First-principles data

compound; symmetry; system; theory; remark; result; measured
FeTi5Sb3; P6_3/mcm; -; r2SCAN; -; calculated band gap 0.0 eV; -
AmB2O4Cl; P-1; -; r2SCAN; -; "field gradient Vzz (Cl) -4.10 ×10²¹ V/m²; field gradient's asymmetry (Cl) 0.88; quadrupole coupling size (Cl) 8.09 MHz; highest NQR line (Cl) 4.54 MHz"; -
CdIr5NiMgB2; P2/m; -; r2SCAN; -; "shear modulus 91 GPa; Young's modulus 242 GPa"; -
IrSbTe; P2_13; -; r2SCAN; -; energy of formation -0.5 eV/atom; -
MgTl2O4; Imma; -; r2SCAN; -; "energy above hull 33 meV/atom; cohesive energy 3.84 eV/atom; density 8.60 g/cm³; formation energy with spin-orbit coupling -1.353 eV/atom"; -
P63/mmc Sm(0001) on C2/m AlNbO4(001); -; -; r2SCAN+rVV10; -; "shortest distance across 2.34 Å; interface dipole -0.21 eV"; -
SnAuPdRh; F-43m; -; r2SCAN; -; "electrons per atom (filled shells, Rh 4d) 8.6; band centre from the Fermi level (filled shells, Rh 4d) -2.21 eV; electrons per atom (filled shells, Pd 4d) 9.4; band centre from the Fermi level (filled shells, Pd 4d) -3.24 eV; electrons per atom (filled shells, Au 5d) 9.7; band centre from the Fermi level (filled shells, Au 5d) -4.66 eV"; -
Co2Fe7; P-3m1; -; r2SCAN; -; "density 8.19 g/cm³; energy above competing phases 11 meV/atom; cohesive energy 4.79 eV/atom; states at Fermi level 0.33 per eV per atom"; -
BaMg(CO3)2; R-3c; Mg on Ba's site; r2SCAN with HSE06 band edges; further charges may be stable; "zero phonon line (electron capture at charge +1) 5.20 eV; relaxation energy (electron capture at charge +1) 1.62 eV; mean phonon energy (electron capture at charge +1) 85 meV; classical barrier to nonradiative capture (electron capture at charge +1) 1.97 eV; emission peak if radiative (electron capture at charge +1) 3.58 eV; emission width at 300 K (electron capture at charge +1) 0.91 eV"; -
sulvanite NbCu3S4; -; antisite copper on the niobium sublattice; r2SCAN with HSE06 band edges; -; "transition level above valence band (-1/-2) 2.22 eV; transition level below conduction band (-1/-2) 0.41 eV"; -
Ag3TlCs4F12; Im-3m; -; HSE06; -; calculated band gap with spin-orbit coupling 0.00 eV; -
ZnAg5Y6; Cmmm; -; r2SCAN; -; resistivity times mean free path along worst axis 17.9 ×10⁻¹⁶ Ω m²; -
ThTl3; Pm-3m; -; r2SCAN; -; "density 12.65 g/cm³; energy above competing phases -59 meV/atom; cohesive energy 3.28 eV/atom; states at Fermi level 0.65 per eV per atom"; density 13.11 g/cm³ (L12, 298 K, X-ray powder diffraction)
ZnAg2SiO4; I-4; hole carriers; r2SCAN+SOC; The undoped crystal's own electrons and holes change the coefficient by 10 μV/K or more up to 10¹⁸ per cm³ at 600 K and up to 10¹⁹ at 900 K, and the second set's often at heavier doping and lower temperature too. Those values, of which some even have their sign reversed, hang on the gap, and on giving electrons and holes the same relaxation time. r2SCAN usually makes a gap too narrow. HSE06 gives these bands a gap of 2.06 eV; "Seebeck coefficient at 600 K (doping 1e+18 per cm³) 789 μV/K; Seebeck coefficient at 600 K (doping 1e+19 per cm³) 640 μV/K; Seebeck coefficient at 600 K (doping 1e+20 per cm³) 442 μV/K; Seebeck coefficient at 600 K (doping 1e+21 per cm³) 245 μV/K"; -
C4H8I2N4Zn; P2_1/c; -; r2SCAN+rVV10; -; "electrons per atom (filled shells, Zn 3d) 10; band centre from the valence band top (filled shells, Zn 3d) -5.60 eV; electrons per atom (filled shells, C 2p) 2.7; band centre from the valence band top (filled shells, C 2p) -5.33 eV; electrons per atom (filled shells, N 2p) 3.5; band centre from the valence band top (filled shells, N 2p) -5.55 eV"; -
CrMo2S2Se4; P3m1; ε_biax = -1% in the (0001) plane; rVV10; "not the ground state; doubtful"; volume 20 Å³/atom; -